Calculated properties

DFT (r2SCAN) predicts that Hf3ON3 [I-43m] has a volume of the unit cell of 736.4 Å³ and a number of formula units Z of 8.
HSE06+D3 predicts that C4F6 [R-3m] (remark: doubtful: two programs disagree under rVV10) has a volume of the unit cell (hexagonal axes) of 417.2 Å³ and a number of atoms in the cell of 30.
r2SCAN+rVV10 gives V2O5 [P4/nmm] a volume of the unit cell (14 atoms) of 175.4 Å³ and a volume per atom of 12.53 Å³.
PET-OMAD-S (machine-learned potential) predicts that Sn3TiS4Te4 [C2/m] has a volume of the unit cell (Z = 2) of 641.6 Å³.
AM05 gives orthorhombic IrSi a volume of the unit cell of 111.0 Å³ and a number of formula units Z of 4.
DFT (r2SCAN) gives Mo3Si [Fm-3m] a volume of the unit cell of 235.8 Å³ and a number of atoms in the cell of 16.
SCAN+rVV10 gives ScY2MgO [P4/mmm] a volume of the unit cell (5 atoms) of 104.1 Å³ and a volume per atom of 20.83 Å³.
DFT (r2SCAN) predicts that HfLuF7 [P21] has a volume of the unit cell (18 atoms) of 267.5 Å³.
PET-MAD-S 1.6 (machine-learned potential) gives In4P3As [Amm2] a volume of the unit cell of 422.2 Å³, a number of formula units Z of 2 and a volume per atom of 26.38 Å³.
SevenNet-l3i5 (machine-learned potential) gives Hf2CaBaO6 [Fm-3m] a volume of the unit cell (40 atoms) of 573.7 Å³.
DFT (r2SCAN) predicts that V15Fe [Cmmm] has a volume of the unit cell of 416.5 Å³ and a number of atoms in the cell of 32.
DFT (r2SCAN) gives RhPt2B [Pmmn] a volume of the unit cell (8 atoms) of 104.5 Å³.
DFT (r2SCAN) predicts that NiCoCaGe2 [I-4m2] has a volume of the unit cell of 163.1 Å³ and a number of atoms in the cell of 10.
DFT (r2SCAN) predicts that WCaO4 [P2/c] has a volume of the unit cell (12 atoms) of 152.6 Å³.
DFT (r2SCAN) predicts that CrMgO4 [Cmcm] has a volume of the unit cell of 288.2 Å³ and a number of formula units Z of 4.
HSE06+D3 predicts that AgCuNa2H4 [Pmn21] has a volume of the unit cell (16 atoms) of 180.5 Å³.
hybrid DFT (HSE06) predicts that Ag2CoGeSe4 [Pmn21] (remark: not the ground state) has a volume of the unit cell of 399.4 Å³ and a number of formula units Z of 2.
hybrid DFT (HSE06) gives InZr2 [Cmcm] a volume of the unit cell of 267.3 Å³ and a number of formula units Z of 4.
r2SCAN+rVV10 predicts that ScHgAgI6 [P312] has a volume of the unit cell of 319.5 Å³, a number of formula units Z of 1 and a volume per atom of 35.50 Å³.
DFT (r2SCAN) gives RuYO3 [Pnma] a volume of the unit cell (Z = 4) of 228.6 Å³.
SevenNet-l3i5 (machine-learned potential) gives TiSiN2O [Cc] a volume of the unit cell of 288.4 Å³, a number of atoms in the cell of 20 and a volume per atom of 14.42 Å³.
rMS-RPBEl gives GaSc3 [I4/mmm] a volume of the unit cell (Z = 2) of 176.6 Å³.
rev-vdW-DF2 gives AlTeF [P-1] a volume of the unit cell (Z = 2) of 136.7 Å³ and a volume per atom of 22.79 Å³.
DFT (r2SCAN) predicts that Al2CuS3I [Cm] has a volume of the unit cell of 312.9 Å³, a number of formula units Z of 2 and a volume per atom of 22.35 Å³.
DFT-PBEsol gives CdMnSc2C [P4/mmm] a volume of the unit cell of 78.67 Å³, a number of formula units Z of 1 and a volume per atom of 15.73 Å³.
DFT (r2SCAN) predicts that InAgPtSc [F-43m] has a volume of the unit cell of 291.2 Å³ and a number of formula units Z of 4.
DFT (r2SCAN) gives AgTl2NaF8 [I-4m2] a volume of the unit cell (24 atoms) of 323.0 Å³.
DFT (r2SCAN) gives EuSbO4 [P21/c] a volume of the unit cell (Z = 4) of 309.6 Å³.
DFT-PBEsol predicts that CaMg2NBi [P4/mmm] has a volume of the unit cell of 94.59 Å³, a number of formula units Z of 1 and a volume per atom of 18.92 Å³.
DFT (r2SCAN) gives Co2LaMgP2 [P-3m1] a volume of the unit cell (Z = 1) of 93.80 Å³ and a volume per atom of 15.63 Å³.
GFN1-xTB (tight binding) predicts that zincblende SiGe has a volume of the unit cell of 185.1 Å³ and a number of formula units Z of 4.
DFT (r2SCAN) gives Ga2Ca4Ge5 [P2/m] a volume of the unit cell of 253.2 Å³, a number of formula units Z of 1 and a volume per atom of 23.02 Å³.